First-principles data

formula  space group  system  theory  remark  top zone-centre optical mode [cm^-1]
rocksalt tantalum(II) oxide  -  same cell size and shape as TaC  HSE06  without LO-TO splitting  235
VMnGa  I4mm  +0.75% uniaxial strain along [001]  r2SCAN  without LO-TO splitting  357
titanium niobium carbide (Ti$_{2}$Nb$_{2}$C$_{3}$)  C2/m, #12  -  PET-MAD-S 1.6 (machine-learned potential)  without LO-TO splitting  688
PtS2Cl2  C2/m  +1.6% uniaxial strain along [010]  r2SCAN+D3(BJ)  without LO-TO splitting  459
niobium carbide (Nb$_{3}$C)  Immm, #71  -  PBEsol  without LO-TO splitting  715
Sc$_{5}$C$_{3}$N  P6$_{3}$mc, #186  shear strain of +3% between the [0001] and [1-100] directions  PBEsol  doubtful: differences from other cells or methods may come from unequal k-meshes, smearings or other settings; without LO-TO splitting  636
ordered KAl$_{0.5}$Ga$_{0.5}$Te$_{2}$  I-42m, #121  -  r2SCAN  without LO-TO splitting  317
ordered PbZnS$_{0.5}$Te$_{1.5}$  R3m, #160  -  PET-OMAD-S (machine-learned potential)  without LO-TO splitting  204
ZrIr3B4  P63/m  -  r2SCAN  without LO-TO splitting  839
Ga$_{2}$NAs  P3m1, #156  +1.5% (11-20) biaxial strain  N12  without LO-TO splitting  601
cesium erbium zinc selenide (CsErZnSe$_{3}$)  Cmcm, #63  -  r2SCAN+rVV10  without LO-TO splitting  236
TlScLi$_{2}$S$_{2}$Se$_{2}$  P1, #1  -2.25% uniaxial deformation along [010]  HSE06  without LO-TO splitting  354